At the r²SCAN level, SrZn2O3 (Immm, orthorhombic) shows a mean electron effective mass of 0.30 m_e. According to r²SCAN, Sr2Te3Se3 (Cm) has a mean electron effective mass of 0.64 m_e. According to r2SCAN+rVV10, CsLa2CuS4 (Cmcm, orthorhombic) has a mean electron effective mass of 0.77 m_e. At the r²SCAN level, Li2CuPtO4 (P2/m, monoclinic) shows a mean electron effective mass of 7.80 m_e. According to TASK, BaLuO2Cl (P4mm) has a mean electron effective mass of 0.74 m_e. According to r²SCAN, La2CrVS6 (P21/c) has a mean electron effective mass of 2.90 m_e. At the r2SCAN+rVV10 level, PSe2 (C2/m, monoclinic) shows a mean electron effective mass of 0.34 m_e. At the r²SCAN level, LaBiO2Se (P21/m) shows a mean electron effective mass of 0.93 m_e. At the r2SCAN+rVV10 level, TlICl2 (P63/mmc, hexagonal) shows a mean electron effective mass of 1.10 m_e. According to GGA-PBEsol, SnC (tin monocarbide) (P63mc, hexagonal) (uniaxial strain ∥ [11-20]: +0.8%) has a mean electron effective mass of 0.09 m_e. According to r2SCAN+rVV10, CuCr(NH3)4O4 (C2/c, monoclinic) has a mean electron effective mass of 19.00 m_e. According to rVV10, C50H48N6O2 (P-1, triclinic) (remark: doubtful) has a mean electron effective mass of 1.48 m_e. According to r2SCAN+rVV10, KCuPuTe3 (Cmcm) has a mean electron effective mass of 6.70 m_e. At the r2SCAN+rVV10 level, Cs2AgVS4 (Fddd) shows a mean electron effective mass of 5.10 m_e. At the r²SCAN level, Pt2Ge2TeSe (P21) (4 + 4 superlattice) (remark: doubtful: two programs disagree under PBEsol) shows a mean electron effective mass of 0.23 m_e. At the r²SCAN level, Zn7PbSe7Te (P3m1, trigonal) shows a mean electron effective mass of 0.92 m_e. At the r2SCAN+U+rVV10 level, C2H14F4N2O2V (P-1) shows a mean electron effective mass of 41.00 m_e. According to r²SCAN, KAc2TaO6 (C2/m, monoclinic) has a mean electron effective mass of 1.90 m_e. At the HSE level, Tl2AlH5 (P4/mmm) shows a mean electron effective mass of 0.25 m_e. According to r2SCAN+rVV10, Tl3AsSe3 (thallium arsenic selenide) (R3m, rhombohedral) has a mean electron effective mass of 0.33 m_e. According to GGA-PBEsol, Na2Li2ZrS2O2 (C2/m, monoclinic) has a mean electron effective mass of 1.43 m_e. At the rVV10 level, Sn2Pb2SeTe3 (R3m) (remark: doubtful) shows a mean electron effective mass of 0.12 m_e. At the r2SCAN+rVV10 level, Tl2NpTe3 (C2/m, monoclinic) shows a mean electron effective mass of 8.70 m_e. At the HSE level, Li2Ba2PBi (P-6m2, hexagonal) (remark: doubtful) shows a mean electron effective mass of 0.38 m_e. At the r2SCAN+U level, Mg2NiO4 (Imma, orthorhombic) shows a mean electron effective mass of 1.10 m_e. According to r²SCAN, KIO2F2 (potassium difluorodioxoiodate) (Pca21, orthorhombic) has a mean electron effective mass of 1.50 m_e. At the GGA-PBEsol level, PbZrO3 (Amm2) (+4.5% shear strain between [100] and [010]) shows a mean electron effective mass of 0.35 m_e. At the r2SCAN+rVV10 level, CsRb2Ca2Br7 (I4/mmm) shows a mean electron effective mass of 0.40 m_e. At the r²SCAN level, Tm2S3 (P21/m) shows a mean electron effective mass of 0.71 m_e. According to r²SCAN, bromargyrite (silver monobromide) has a mean electron effective mass of 0.22 m_e. When it is measured, the electron mass is 0.288 m_e (rocksalt, polaron mass, cyclotron resonance). According to r²SCAN, KTlInTaSe4 (I222, orthorhombic) has a mean electron effective mass of 1.07 m_e. At the r²SCAN level, Ca2ZnAs2 (Cmc21) shows a mean electron effective mass of 0.35 m_e.